Crystal	Symmetry	Case	Functional	Remark	Result	observed
V4Ga2CN	P-3m1	-	r²SCAN	-	electric field gradient Vzz at Ga -12.9 ×10²¹ V/m²; gallium electric field gradient (EFG) asymmetry parameter 0.00; absolute value of eQV_zz/h at the gallium nucleus 53.4 MHz; highest nuclear quadrupole resonance frequency of gallium 26.7 MHz; electric field gradient Vzz at C 0.11 ×10²¹ V/m²; carbon electric field gradient (EFG) asymmetry parameter 0.00	-
MnFeGa	I4mm	Ni replacing Fe (Ni_Fe), 11.1% Ni doping	PBEsol+DMFT	-	maximum dynamically screened moment of a d shell in the paramagnetic state 1.045 μ_B; instantaneous d-shell moment (maximum over sites) 2.294 μ_B	-
LaAuO	P4/nmm	Cl on O's site	DD-RSH-CAM	The perfect crystal gains by a distortion that a defect or a carrier set off in another calculation, so it is probably unstable at 0 K, and these numbers are for the undistorted form	ε(+/0) − Ev 0.36 eV; Ec − ε(+/0) 0.00 eV	-
InSBr	P3m1	-	r2SCAN+D3(BJ)	-	lowest optical-branch frequency at the BZ center (negative for an imaginary mode) 65.94 cm⁻¹; average lattice thermal conductivity at room temperature 1.503 W/(m K); lattice thermal conductivity κ⊥ (normal to c) at room temperature 1.928 W/(m K); κL,c(300 K) 0.654 W/(m K); average κL at room temperature (isotopically pure) 1.514 W/(m K)	-
Ba3GeO5	I4/mcm	free carriers (electrons)	HSE06 with spin–orbit coupling	-	peak τ-scaled power factor σS²/τ at room temperature 14 ×10¹⁰ W/(m K² s); peak τ-scaled power factor σS²/τ at 600 K 25 ×10¹⁰ W/(m K² s); peak τ-scaled power factor σS²/τ at 900 K 32 ×10¹⁰ W/(m K² s)	-
Au on ZnS(001)	-	-	r²SCAN	-	energy per unit interface area 0.95 J/m2	-
YCuOSe	P4/nmm	(100) face, 7.7 Å thick	HSE06	-	theoretical smallest valence-to-conduction band gap at the same k-point 1.906 eV	bulk YCuOSe (P4/nmm): optical gap = 2.58 eV (polycrystal, bulk sample)
Ca2MgPt3Ga4	P-4m2	-	r²SCAN	-	width of the hyperbolic frequency range 0.00 eV; avg. Im ε_inter for λ from 800 to 2500 nm 41	-